Within BLYP, ordered Sr0.75Ca0.25ClBr in Cm, no. 8 (remark: doubtful: it includes the strain energy of another functional's geometry) is found to have an alloy formation enthalpy from the P21/m parent compounds SrClBr and CaClBr of 3.675 meV/atom.